DFT results

| Compound | Symmetry | System | Method | Result |
|---|---|---|---|---|
| monoclinic PaBaK2Te4 | P2/m | - | r2SCAN+rVV10 | electron density of states mass 14 m_e; effective density of conduction states at 300 K 1.3e+21 per cm³; distance to the next conduction band of its spin 0.00 eV; hole density of states mass 14 m_e; effective density of valence states at 300 K 1.3e+21 per cm³; distance to the next valence band of its spin 0.70 eV |
| monoclinic Hf4CaSr3O12 | Pm | Hf antisite on the Ca site | r2SCAN with HSE06 band edges | transition level above valence band (+2/+1) 5.20 eV; transition level below conduction band (+2/+1) 0.71 eV; transition level above valence band (0/-1) 5.61 eV; transition level above valence band (-1/-2) 5.82 eV |